{"compound": "IrO2F", "space_group": "Cc", "method": "r2SCAN meta-GGA", "bare plasma frequency ωpl [eV]": 0.72, "root-mean-square Fermi velocity [×10⁵ m/s]": 1.58, "resistivity–mean free path product (ρλ) [×10⁻¹⁶ Ω m²]": 168, "ħω_p,min [eV]": 0.40, "max. plasma freq. [eV]": 1.11, "resistivity scaling figure of merit ρλ for the best axis [×10⁻¹⁶ Ω m²]": 76.8}